Simulation summary

## trigonal BaI₁₂Rb₁₂Sn₅ (space group P3m1), wavelength: 555, thickness: 200
r2SCAN results
smallest principal value of ħω_p: 0.00 eV
middle principal plasma frequency normalised by the highest: 1
energy width ΔE of the transparent range above the lowest plasmon resonance: 0.00 eV
optical reflectivity at a wavelength of 555 nm: 22 %
plasmonic quality factor −ε_1/ε_2 at 555 nm: 0.00
CIE L*: 54

## monoclinic Ca₂NaNb₄O₁₂Sr (space group Pm)
r2SCAN results
smallest principal value of ħω_p: 3.80 eV
middle principal plasma frequency normalised by the highest: 0.99
solar absorptance of a flat surface: 51 %
visible light transmittance of a film 10 nm thick: 96 %
plasmonic quality factor −ε_1/ε_2 at 633 nm: 0.09
optical reflectivity at a wavelength of 633 nm: 22 %

## tetragonal Al₆Au₂Pt (space group I4/mmm)
r2SCAN results
smallest principal value of ħω_p: 7.52 eV
middle principal plasma frequency normalised by the highest: 1
solar absorptance of a flat surface: 23 %
visible light transmittance of a film 10 nm thick: 70 %
plasmonic quality factor −ε_1/ε_2 at 633 nm: 4.07
optical reflectivity at a wavelength of 633 nm: 88 %